Calculated properties

rhombohedral CsNa(BH4)2 (R-3m)
functional: DFT (r2SCAN)
average Bader volume per Cs atom: 37.7 Å³
average Bader volume per Na atom: 9.8 Å³
average Bader volume per B atom: 3.8 Å³
average Bader volume per H atom: 11.1 Å³

YCrO3 (C2/c)
functional: r²SCAN+U
average Bader volume per Y atom: 12.4 Å³
average Bader volume per Cr atom: 7.4 Å³
average Bader volume per O atom: 11.8 Å³